compound; symmetry; case; functional; heat-carrier mean free path (median) [nm]; κ-weighted median phonon speed [km/s]; median phonon lifetime (heat-carrying modes) [ps]
MnAlIrO6; P-31c; at 300 K; r2SCAN+U; 35; 3.6; 10
Cs2CuMnCl6; P4/nmm; at 300 K; r2SCAN+U+rVV10; 7.8; 1.9; 4.0
BiScSe3; P21/m; T/K = 300; r2SCAN+rVV10; 36; 1.7; 21
Bi2W3O10(TeO3)2; C2/c; T/K = 600; DFT (r2SCAN); 1.2; 1.5; 1.1
tetragonal LaFeAsO; -; T/K = 600; DFT (r2SCAN); 19; 2.4; 8.1
melilite-type Y2Be2GeO7; -; T/K = 600; DFT (r2SCAN); 21; 4.0; 4.5
Ag2BeSnS4; I-42m; at 300 K; DFT (r2SCAN); 6.8; 1.9; 2.9
In2Se5; Cc; at 300 K; r2SCAN+rVV10; 12; 1.2; 11
Ba2ScAlTe5; Cmc21; at 600 K; r2SCAN+rVV10; 8.3; 1.5; 5.2
AgAlGeO4; I-4; at 300 K; DFT (r2SCAN); 15; 2.1; 8.2
GaSb3(PO4)6; R3; T/K = 600; DFT (r2SCAN); 6.1; 3.2; 2.0
Cu2CrS4; I-42m; T/K = 600; r2SCAN+rVV10; 18; 2.8; 6.2
ZrPtGe; F-43m; at 600 K; DFT (r2SCAN); 29; 2.4; 9.8
BiSbTe3; P2/m; T/K = 300; r2SCAN+rVV10; 31; 1.3; 21
CrB-type VB; Cmcm; T/K = 600; DFT (r2SCAN); 120; 5.7; 18
SrMnSn; P4/nmm; T/K = 300; DFT (r2SCAN); 27; 1.9; 14
CoRhAsO6; P-31c; T/K = 300; r2SCAN+U; 53; 3.5; 14
InRhF6; R-3; T/K = 300; DFT (r2SCAN); 32; 3.0; 10
double perovskite Ba2ScTaO6; Fm-3m; at 300 K; DFT (r2SCAN); 24; 3.2; 9.7
ordered HfSe0.5S1.5; P-3m1; T/K = 600; r2SCAN+rVV10; 42; 2.6; 19
CaNi2Fe(PO4)3; Imma; T/K = 600; r2SCAN+U; 11; 3.6; 2.3
CuMgO2; I41/amd; T/K = 600; DFT (r2SCAN); 43; 3.8; 7.0